Computed values

La2TiPt3Ge4 (lanthanum titanium platinum germanide) in P-4m2 was studied in r2SCAN, where its Vzz(La) equals 4.16 ×10²¹ V/m², its η of the EFG at La equals 0.45, its magnitude of CQ(La) equals 20.7 MHz, its highest ν_NQR(La) equals 4.35 MHz, its Vzz(Ti) equals -0.16 ×10²¹ V/m² and its η of the EFG at Ti equals 0.00.
BrKORb2 in P4/mmm was studied in r2SCAN+rVV10, where its Vzz(Rb) equals -19.6 ×10²¹ V/m², its η of the EFG at Rb equals 0.05, its magnitude of CQ(Rb) equals 63.2 MHz, its highest ν_NQR(Rb) equals 31.6 MHz, its Vzz(K) equals -10.6 ×10²¹ V/m² and its η of the EFG at K equals 0.00.
Ca2Ni6P5 (calcium nickel phosphide) in I4/mmm was studied in r2SCAN, where its Vzz(Ca) equals -0.46 ×10²¹ V/m², its η of the EFG at Ca equals 0.00, its magnitude of CQ(Ca) equals 0.450 MHz and its highest ν_NQR(Ca) equals 0.096 MHz.
RbYZnBr6 (rubidium yttrium zinc bromide) in P312 was studied in r2SCAN+rVV10, where its Vzz(Zn) equals -0.48 ×10²¹ V/m², its η of the EFG at Zn equals 0.00, its magnitude of CQ(Zn) equals 1.42 MHz, its highest ν_NQR(Zn) equals 0.425 MHz, its Vzz(Br) equals -12.8 ×10²¹ V/m² and its η of the EFG at Br equals 0.81.
Y3Mg3Rh2Ag in P-62m was studied in r2SCAN, where its Vzz(Rh) equals 6.50 ×10²¹ V/m², its η of the EFG at Rh equals 0.00, its Vzz(Ag) equals 4.76 ×10²¹ V/m² and its η of the EFG at Ag equals 0.00.
ordered Cd0.5Zn0.5S in Pmc21 was studied in r2SCAN, where its Vzz(Cd) equals -2.55 ×10²¹ V/m², its η of the EFG at Cd equals 0.01, its Vzz(Zn) equals 0.87 ×10²¹ V/m², its η of the EFG at Zn equals 0.67, its magnitude of CQ(Zn) equals 2.55 MHz and its highest ν_NQR(Zn) equals 0.714 MHz.
Within r2SCAN, CaRu2Zn2B (calcium ruthenium zinc boride) in P4/mmm is found to have a Vzz(Ca) of -3.25 ×10²¹ V/m², a η of the EFG at Ca of 0.00, a magnitude of CQ(Ca) of 3.21 MHz, a highest ν_NQR(Ca) of 0.688 MHz, a Vzz(Ru) of 13.4 ×10²¹ V/m² and a η of the EFG at Ru of 0.56.
Ti3VPt12 intermetallic in P4/mmm was studied in r2SCAN, where its Vzz(V) equals 1.55 ×10²¹ V/m², its η of the EFG at V equals 0.00, its magnitude of CQ(V) equals 1.94 MHz and its highest ν_NQR(V) equals 0.417 MHz.
TiNbTe4 in P2/m was studied in r2SCAN+rVV10, where its Vzz(Ti) equals -3.62 ×10²¹ V/m², its η of the EFG at Ti equals 0.13, its magnitude of CQ(Ti) equals 21.6 MHz, its highest ν_NQR(Ti) equals 4.63 MHz, its Vzz(Nb) equals -7.27 ×10²¹ V/m² and its η of the EFG at Nb equals 0.11.
C2H6BaN8O4 in C2/c was studied in r2SCAN+rVV10, where its Vzz(Ba) equals -3.82 ×10²¹ V/m², its η of the EFG at Ba equals 0.40, its magnitude of CQ(Ba) equals 21.8 MHz, its highest ν_NQR(Ba) equals 11.2 MHz, its Vzz(C) equals 1.52 ×10²¹ V/m² and its η of the EFG at C equals 0.88.
MnPd5Au2 intermetallic in Pbam was studied in r2SCAN, where its Vzz(Mn) equals 0.53 ×10²¹ V/m², its η of the EFG at Mn equals 0.72, its magnitude of CQ(Mn) equals 4.22 MHz and its highest ν_NQR(Mn) equals 1.17 MHz.
Within r2SCAN, SrMg4AgIn2 intermetallic in R-3m is found to have a Vzz(In) of 11.8 ×10²¹ V/m², a η of the EFG at In of 0.00, a magnitude of CQ(In) of 221 MHz and a highest ν_NQR(In) of 36.8 MHz.